First-principles data

NaPdH3 (Pm-3m)
functional: anisotropic Eliashberg theory in PBEsol
superconducting temperature by anisotropic Eliashberg theory: 0.0 K

SrAu2Ge2 (I4/mmm)
functional: anisotropic Eliashberg theory in PBEsol
superconducting temperature by anisotropic Eliashberg theory: 1.6 K

TiSiPo (P4/nmm)
functional: anisotropic Eliashberg theory in PBEsol
superconducting temperature by anisotropic Eliashberg theory: 0.0 K

Nb2W (I4/mmm)
functional: anisotropic Eliashberg theory in PBEsol
superconducting temperature by anisotropic Eliashberg theory: 2.2 K

Zr4PtCu (I422)
functional: anisotropic Eliashberg theory in PBEsol
superconducting temperature by anisotropic Eliashberg theory: 2.2 K

TlPbSe2 (P4/mmm)
functional: anisotropic Eliashberg theory in PBEsol
superconducting temperature by anisotropic Eliashberg theory: 8.4 K

HfBeB (Pmmm)
functional: anisotropic Eliashberg theory in PBEsol
superconducting temperature by anisotropic Eliashberg theory: 1.5 K

ScTiBe2Ge2 (P6_3/mmc)
functional: anisotropic Eliashberg theory in PBEsol
superconducting temperature by anisotropic Eliashberg theory: 0.0 K

SrIrP (P213)
functional: anisotropic Eliashberg theory in PBEsol
superconducting temperature by anisotropic Eliashberg theory: 0.0 K

ScZrZn2 (Fm-3m)
functional: anisotropic Eliashberg theory in PBEsol
superconducting temperature by anisotropic Eliashberg theory: 0.8 K

Zr6PtSb2 (P-62m)
functional: anisotropic Eliashberg theory in PBEsol
superconducting temperature by anisotropic Eliashberg theory: 0.2 K